Calculated properties

formula; symmetry; functional; result
Co2Ga3; P-3m1; DFT-r2SCAN; DOS(EF) 0.62 per eV per atom
SrCaLaIn5As6; P3m1; r2SCAN+rVV10; E_form -0.85 eV/atom